Simulation summary

| crystal | symmetry | theory | result |
|---|---|---|---|
| UHfSe4 | C2/m, No. 12 | HSE06 | computed minimum vertical gap between the valence and conduction bands 1.62 eV |
| Ac7Rh5 | C2/m, No. 12 | r2SCAN | bulk modulus 54 GPa |